Simulation summary

| Formula | Symmetry | Method | Remark | Piezoelectric strain coefficient d$_{14}$ [pC/N] | Piezoelectric strain coefficient d$_{36}$ [pC/N] |
|---|---|---|---|---|---|
| GaCo$_{2}$Nb$_{2}$Sb | I-42d, no. 122 | DFT-r2SCAN | signs depend on the cell's orientation | 11.6 | 11.7 |